| Crystal | Symmetry | Functional | Remark | Energy relative to the composition-weighted average of Ag₂HPS₄ and Cu₂HPS₄ in their P1 forms [meV atom⁻¹] |
|---|---|---|---|---|
| CuAgHPS4 | P1 | HSE06 hybrid DFT | doubtful: it includes the strain energy of another functional's geometry | -0.357 |